Computed values

[r2SCAN+rVV10] ZnCd₂MgSe₄ (space group I4̄): E_above_hull = 12 meV/atom, cohesive energy of the solid = 3.05 eV atom⁻¹, crystal density = 5.00 g/cm3
[hybrid DFT (HSE06)] monoclinic hafnium(IV) oxide, S substitutional on O complexed with Li in an interstitial position (remark: S_O–Li_i(+5) may not be converged; a level of S_O–Li_i may be missing): metastable (5+/6+) level relative to the valence band maximum = 0.20 eV, metastable (5+/6+) level's depth below the conduction band minimum = 5.48 eV, metastable (4+/5+) level relative to the valence band maximum = 1.95 eV, metastable (4+/5+) level's depth below the conduction band minimum = 3.74 eV
[DFT (r2SCAN)] Rh₇Dy₄Ge₆ (space group Im3̄m): dysprosium 5d density of states at the Fermi energy per eV per dysprosium atom = 0.56, rhodium 4d density of states at the Fermi energy per eV per rhodium atom = 0.48, germanium 4s density of states at the Fermi energy per eV per germanium atom = 0.032, germanium 4p density of states at the Fermi energy per eV per germanium atom = 0.35
[SCAN] In₃Co₂ (space group P3̄m1): magnetic moment = 0.47 Bohr magnetons per atom
[r2SCAN+rVV10] C₁₀H₁₀Cl₂N₂O₄ (space group P2₁/c): E_above_hull = 241 meV/atom, cohesive energy of the solid = 4.83 eV atom⁻¹, crystal density = 1.87 g/cm3
[hybrid DFT (HSE06)] AuAgCs₂S₂ (space group Pmma): calculated band gap E_g = 0.85 eV
[the study of a defect (r2SCAN+rVV10, against HSE06's band edges)] AlAuBe₂Hg₂Te₆ (space group C2), H in an interstitial position: E_form (mid-gap Fermi level, growth conditions favoring the defect) = 1.78 eV
[DFT (r2SCAN)] V₃Ba₂O₉ (001) (space group P2₁), O-terminated, with BaO beneath, from the bulk band edges: VBM depth below vacuum = 4.70 eV
[DFT (r2SCAN)] rammelsbergite (nickel diarsenide): F_vib including zero-point energy at 50 K = 37 meV/atom, F_vib including zero-point energy at 100 K = 34 meV/atom, F_vib including zero-point energy at 200 K = 20 meV/atom, F_vib including zero-point energy at 298 K = -5 meV/atom, F_vib including zero-point energy at 600 K = -124 meV/atom, F_vib including zero-point energy at 1000 K = -341 meV/atom
[r2SCAN+rVV10] Ag₂NaICl₈ (space group P2/m): cell volume per atom = 27.0 Å³ per atom
[r2SCAN+rVV10] Ca₄SbNTe (space group Cmcm), Mössbauer signal from 121Sb nuclei: δ_IS (Sb, rel. to InSb) = 1.79 mm/s, nuclear quadrupole coupling constant of antimony = 2.52 mm/s, EFG V_zz (Sb) = -5.74 ×10²¹ V/m², Sb quadrupolar asymmetry parameter η_Q = 0.20
[DFT (r2SCAN)] As₃NbO₇ (space group C222₁) (remark: doubtful: it includes the strain energy of another functional's geometry): enthalpy of formation = -1.60 eV atom⁻¹